Simulation summary

r²SCAN gives SrLiP in P63/mmc, No. 194 a d_NN(Li–P) of 2.52 Å and a d_NN(Li–Sr) of 3.23 Å.

r²SCAN+rVV10 predicts that LaRb2CsBr6 in P21/c, No. 14 has a d_NN(La–Br) of 2.93 Å, a d_NN(Rb–Br) of 3.39 Å and a d_NN(Cs–Br) of 3.46 Å.

r²SCAN gives Ru2SrBP in I4mm, No. 107 a d_NN(Ru–B) of 2.12 Å, a d_NN(Ru–P) of 2.28 Å and a d_NN(Sr–Ru) of 3.28 Å.

r²SCAN gives Pb2Mg2NaK3 in Pm, No. 6 a d_NN(Mg–Pb) of 2.83 Å, a d_NN(Na–Pb) of 3.44 Å and a d_NN(K–Pb) of 3.65 Å.